Simulation summary

r2SCAN meta-GGA predicts that Ba2Pt3NbO12 (C2) has a mean Bader charge (Ba) of 1.69 e, a mean Bader charge (Pt) of 1.88 e, a mean Bader charge (Nb) of 2.86 e and a mean Bader charge (O) of -0.99 e.
r2SCAN meta-GGA predicts that iron ruthenium phosphide (FeRuP) (Pnma) has a mean Bader charge (Fe) of 0.40 e, a mean Bader charge (Ru) of 0.08 e and a mean Bader charge (P) of -0.49 e.
r2SCAN meta-GGA gives the Sc-Mo-Mn compound Sc3MoMn8 (P1) a mean Bader charge (Sc) of 1.45 e, a mean Bader charge (Mo) of -0.38 e and a mean Bader charge (Mn) of -0.50 e.
r2SCAN meta-GGA predicts that NiPd3Se6 (R3) has a mean Bader charge (Ni) of 0.52 e, a mean Bader charge (Pd) of 0.28 e and a mean Bader charge (Se) of -0.23 e.
r2SCAN meta-GGA predicts that nickel zinc germanide (Ni3Zn2Ge) (Cmmm) has a mean Bader charge (Ni) of -0.21 e, a mean Bader charge (Zn) of 0.28 e and a mean Bader charge (Ge) of 0.09 e.
r²SCAN+rVV10 gives potassium barium bromide (K2BaBr6) (P-1) a mean Bader charge (K) of 0.85 e, a mean Bader charge (Ba) of 1.57 e and a mean Bader charge (Br) of -0.55 e.
r2SCAN meta-GGA gives the Ba-Mg-Zn compound Ba2Mg2Zn15 (R-3m) a mean Bader charge (Ba) of 1.09 e, a mean Bader charge (Mg) of 1.49 e and a mean Bader charge (Zn) of -0.34 e.
r2SCAN meta-GGA gives UCm2N4 (Pbam) a mean Bader charge (U) of 2.51 e, a mean Bader charge (Cm) of 1.84 e and a mean Bader charge (N) of -1.55 e.
r2SCAN meta-GGA gives TaCsCl2F4 (P42/mcm) a mean Bader charge (Cs) of 0.94 e, a mean Bader charge (Ta) of 3.10 e, a mean Bader charge (Cl) of -0.62 e and a mean Bader charge (F) of -0.70 e.
r2SCAN meta-GGA predicts that lanthanum aluminum sulfide (La3Al5S12) (Ia-3d) has a mean Bader charge (La) of 1.97 e, a mean Bader charge (Al) of 2.36 e and a mean Bader charge (S) of -1.48 e.
r2SCAN meta-GGA predicts that the Rh-Ir compound RhIr2 (P-3m1) has a mean Bader charge (Rh) of 0.08 e and a mean Bader charge (Ir) of -0.04 e.
r2SCAN meta-GGA predicts that SrCo3Si2 (P6/mmm) has a mean Bader charge (Sr) of 1.30 e, a mean Bader charge (Co) of -0.51 e and a mean Bader charge (Si) of 0.12 e.
r2SCAN meta-GGA gives the Co-Zn-Ga compound Co2ZnGa5 (P42/m) a mean Bader charge (Co) of -0.60 e, a mean Bader charge (Zn) of 0.15 e and a mean Bader charge (Ga) of 0.21 e.
r2SCAN meta-GGA predicts that ordered Hf0.5Zr1.5BiP (P3m1) has a mean Bader charge (Hf) of 1.60 e, a mean Bader charge (Zr) of 1.55 e, a mean Bader charge (Bi) of -1.16 e and a mean Bader charge (P) of -1.96 e.
r²SCAN+U gives NiRb6Si2O8 (P-1) a mean Bader charge (Rb) of 0.85 e, a mean Bader charge (Ni) of 0.95 e, a mean Bader charge (Si) of 3.27 e and a mean Bader charge (O) of -1.57 e.
r2SCAN meta-GGA gives MnSn2 (Fddd) a mean Bader charge (Mn) of 0.27 e and a mean Bader charge (Sn) of -0.14 e.
r²SCAN+rVV10 gives thallium calcium tantalum sulfide (TlCaTaS4) (P21/m) a mean Bader charge (Tl) of 0.70 e, a mean Bader charge (Ca) of 1.55 e, a mean Bader charge (Ta) of 2.03 e and a mean Bader charge (S) of -1.07 e.
r2SCAN meta-GGA predicts that SrAg2SnSi (I4mm) has a mean Bader charge (Sr) of 1.40 e, a mean Bader charge (Ag) of -0.36 e, a mean Bader charge (Sn) of -0.32 e and a mean Bader charge (Si) of -0.36 e.
r2SCAN meta-GGA predicts that Cr2CoIr (I4/mmm) has a mean Bader charge (Cr) of 0.73 e, a mean Bader charge (Co) of -0.11 e and a mean Bader charge (Ir) of -1.35 e.
r2SCAN meta-GGA predicts that the In-Sn compound InSn3 (P-6m2) has a mean Bader charge (In) of 0.07 e and a mean Bader charge (Sn) of -0.02 e.
r2SCAN meta-GGA gives Mg5Ir2 (P63/mmc) a mean Bader charge (Mg) of 1.50 e and a mean Bader charge (Ir) of -3.75 e.
r2SCAN meta-GGA gives P2Te2O9 (Cc) a mean Bader charge (P) of 3.88 e, a mean Bader charge (Te) of 2.60 e and a mean Bader charge (O) of -1.44 e.
r2SCAN meta-GGA predicts that Sr2Ag4AuZn3 (P-4m2) has a mean Bader charge (Sr) of 1.44 e, a mean Bader charge (Ag) of -0.53 e, a mean Bader charge (Au) of -0.75 e and a mean Bader charge (Zn) of 0.00 e.
r2SCAN meta-GGA predicts that cesium technetium fluoride (Cs3TcF7) (P4/mbm) has a mean Bader charge (Cs) of 0.93 e, a mean Bader charge (Tc) of 2.39 e and a mean Bader charge (F) of -0.74 e.